Computed values

Crystal & Theory & Interlayer distance at the interface [angstrom] \\
\hline
Tl(0001) on Al-ended LiAlO2(101) (γ-LiAlO2 structure) & r2SCAN+rVV10 & 1.85 \\
Cu3Au(111) on AlN(10−10) (wurtzite structure) & r2SCAN+rVV10 & 2.18 \\